Simulation summary

At the r2SCAN level, tetragonal ScMnRu2C in P4/mmm shows an unsigned quadrupole coupling constant (QCC) of Mn of 76.9 MHz, a highest nuclear quadrupole resonance frequency of manganese of 23.1 MHz, a Vzz(Ru) of -6.35 ×10²¹ V/m², an EFG asymmetry parameter η at the Ru site of 0.39, an unsigned quadrupole coupling constant (QCC) of Ru of 70.6 MHz and a highest nuclear quadrupole resonance frequency of ruthenium of 20.6 MHz.

According to r2SCAN, K3NaCr2O8 in C2/c has an unsigned quadrupole coupling constant (QCC) of Cr of 5.66 MHz and a highest nuclear quadrupole resonance frequency of chromium of 3.05 MHz.

According to r2SCAN+U, triclinic Ca2ZrMoO6 in P-1 has an unsigned quadrupole coupling constant (QCC) of Zr of 18.6 MHz, a highest nuclear quadrupole resonance frequency of zirconium of 5.45 MHz, a Vzz(Mo) of -11.7 ×10²¹ V/m², an EFG asymmetry parameter η at the Mo site of 0.15, an unsigned quadrupole coupling constant (QCC) of Mo of 6.20 MHz and a highest nuclear quadrupole resonance frequency of molybdenum of 1.85 MHz.

According to r2SCAN, Ba2Ag5Al4Ge in Amm2 has an unsigned quadrupole coupling constant (QCC) of Ge of 29.8 MHz and a highest nuclear quadrupole resonance frequency of germanium of 4.97 MHz.

According to r2SCAN, tetragonal BaCaMgSn2 in I-4m2 has an unsigned quadrupole coupling constant (QCC) of Ca of 1.11 MHz, a highest nuclear quadrupole resonance frequency of calcium of 0.238 MHz, a Vzz(Mg) of 0.10 ×10²¹ V/m², an EFG asymmetry parameter η at the Mg site of 0.00, an unsigned quadrupole coupling constant (QCC) of Mg of 0.477 MHz and a highest nuclear quadrupole resonance frequency of magnesium of 0.143 MHz.

According to r2SCAN+rVV10, monoclinic K2LiLaBr6 in P21/c has an unsigned quadrupole coupling constant (QCC) of Li of 0.016 MHz, a highest nuclear quadrupole resonance frequency of lithium of 0.009 MHz, a Vzz(La) of 1.32 ×10²¹ V/m², an EFG asymmetry parameter η at the La site of 0.58, an unsigned quadrupole coupling constant (QCC) of La of 6.58 MHz and a highest nuclear quadrupole resonance frequency of lanthanum of 1.36 MHz.

According to r2SCAN, tetragonal Sc2HfAlN in P4/mmm has an unsigned quadrupole coupling constant (QCC) of Hf of 3810 MHz, a highest nuclear quadrupole resonance frequency of hafnium of 816 MHz, a Vzz(Al) of -0.05 ×10²¹ V/m², an EFG asymmetry parameter η at the Al site of 0.00, an unsigned quadrupole coupling constant (QCC) of Al of 0.189 MHz and a highest nuclear quadrupole resonance frequency of aluminum of 0.057 MHz.

According to r2SCAN, rhombohedral MgHfN2 in R-3m has an unsigned quadrupole coupling constant (QCC) of Hf of 424 MHz, a highest nuclear quadrupole resonance frequency of hafnium of 90.9 MHz, a Vzz(N) of 0.10 ×10²¹ V/m², an EFG asymmetry parameter η at the N site of 0.00, an unsigned quadrupole coupling constant (QCC) of N of 0.049 MHz and a highest nuclear quadrupole resonance frequency of nitrogen of 0.037 MHz.

At the r2SCAN+U+rVV10 level, rhombohedral Rb2SrMnI6 in R-3 shows an unsigned quadrupole coupling constant (QCC) of Sr of 11.4 MHz, a highest nuclear quadrupole resonance frequency of strontium of 1.90 MHz, a Vzz(Mn) of 0.32 ×10²¹ V/m², an EFG asymmetry parameter η at the Mn site of 0.00, an unsigned quadrupole coupling constant (QCC) of Mn of 2.56 MHz and a highest nuclear quadrupole resonance frequency of manganese of 0.767 MHz.

At the r2SCAN+U level, KV(SO4)2 in C2/m shows an unsigned quadrupole coupling constant (QCC) of V of 9.24 MHz, a highest nuclear quadrupole resonance frequency of vanadium of 1.81 MHz, a Vzz(S) of -2.90 ×10²¹ V/m², an EFG asymmetry parameter η at the S site of 0.00, an unsigned quadrupole coupling constant (QCC) of S of 4.87 MHz and a highest nuclear quadrupole resonance frequency of sulfur of 2.43 MHz.

According to r2SCAN, cubic Laves phase GdMg2 has an unsigned quadrupole coupling constant (QCC) of Mg of 2.68 MHz and a highest nuclear quadrupole resonance frequency of magnesium of 0.739 MHz.

According to r2SCAN, orthorhombic TaAlB in Cmcm has an unsigned quadrupole coupling constant (QCC) of Al of 3.14 MHz, a highest nuclear quadrupole resonance frequency of aluminum of 0.909 MHz, a Vzz(B) of 0.45 ×10²¹ V/m², an EFG asymmetry parameter η at the B site of 0.75, an unsigned quadrupole coupling constant (QCC) of B of 0.446 MHz and a highest nuclear quadrupole resonance frequency of boron of 0.243 MHz.

According to r2SCAN, Sc3NiRh2Sn3 in P-62m has an unsigned quadrupole coupling constant (QCC) of Ni of 19.6 MHz, a highest nuclear quadrupole resonance frequency of nickel of 9.81 MHz, a Vzz(Rh) of 14.2 ×10²¹ V/m², an EFG asymmetry parameter η at the Rh site of 0.00, a Vzz(Sn) of 13.1 ×10²¹ V/m² and an EFG asymmetry parameter η at the Sn site of 0.85.

At the r2SCAN level, BaMg2Au4Al in R-3m shows an unsigned quadrupole coupling constant (QCC) of Mg of 4.66 MHz, a highest nuclear quadrupole resonance frequency of magnesium of 1.40 MHz, a Vzz(Al) of 0.58 ×10²¹ V/m², an EFG asymmetry parameter η at the Al site of 0.00, an unsigned quadrupole coupling constant (QCC) of Al of 2.06 MHz and a highest nuclear quadrupole resonance frequency of aluminum of 0.617 MHz.

At the r2SCAN level, trigonal K3Mg2ZnF9 in P-3m1 shows an unsigned quadrupole coupling constant (QCC) of Zn of 0.388 MHz and a highest nuclear quadrupole resonance frequency of zinc of 0.116 MHz.

According to r2SCAN, monoclinic Li2Ca3BiO6 in C2/m has an unsigned quadrupole coupling constant (QCC) of Bi of 58.5 MHz and a highest nuclear quadrupole resonance frequency of bismuth of 9.50 MHz.

At the r2SCAN level, monoclinic LiGeTaO5 in P21/c shows an unsigned quadrupole coupling constant (QCC) of Ge of 15.1 MHz, a highest nuclear quadrupole resonance frequency of germanium of 2.50 MHz, a Vzz(Ta) of -10.6 ×10²¹ V/m², an EFG asymmetry parameter η at the Ta site of 0.50, an unsigned quadrupole coupling constant (QCC) of Ta of 809 MHz and a highest nuclear quadrupole resonance frequency of tantalum of 169 MHz.

At the r2SCAN level, orthorhombic ScMg2Pd2Zn in Pmc21 shows an unsigned quadrupole coupling constant (QCC) of Zn of 8.04 MHz and a highest nuclear quadrupole resonance frequency of zinc of 2.15 MHz.

At the r2SCAN level, Nb4SnC2Bi in P-6m2 shows an unsigned quadrupole coupling constant (QCC) of Bi of 435 MHz and a highest nuclear quadrupole resonance frequency of bismuth of 72.5 MHz.

According to r2SCAN, tetragonal Pd4Pt4Al in I4/mmm has an unsigned quadrupole coupling constant (QCC) of Al of 1.26 MHz and a highest nuclear quadrupole resonance frequency of aluminum of 0.377 MHz.

At the r2SCAN+rVV10 level, rhombohedral La8GeBi3Te4 in R-3m shows an unsigned quadrupole coupling constant (QCC) of Bi of 44.0 MHz and a highest nuclear quadrupole resonance frequency of bismuth of 7.18 MHz.

According to r2SCAN, hexagonal Sc3Mg3IrGe2 in P-62m has an unsigned quadrupole coupling constant (QCC) of Mg of 4.95 MHz, a highest nuclear quadrupole resonance frequency of magnesium of 1.43 MHz, a Vzz(Ge) of -2.72 ×10²¹ V/m², an EFG asymmetry parameter η at the Ge site of 0.00, an unsigned quadrupole coupling constant (QCC) of Ge of 12.9 MHz and a highest nuclear quadrupole resonance frequency of germanium of 2.15 MHz.

At the r2SCAN level, monoclinic Sc8Cu2Zn in C2/m shows an unsigned quadrupole coupling constant (QCC) of Zn of 1.13 MHz and a highest nuclear quadrupole resonance frequency of zinc of 0.336 MHz.

According to r2SCAN+rVV10, Ca(NH3)2(BH4)2 in Pbcn has an unsigned quadrupole coupling constant (QCC) of B of 0.129 MHz, a highest nuclear quadrupole resonance frequency of boron of 0.072 MHz, a Vzz(N) of -7.04 ×10²¹ V/m², an EFG asymmetry parameter η at the N site of 0.05, an unsigned quadrupole coupling constant (QCC) of N of 3.48 MHz and a highest nuclear quadrupole resonance frequency of nitrogen of 2.65 MHz.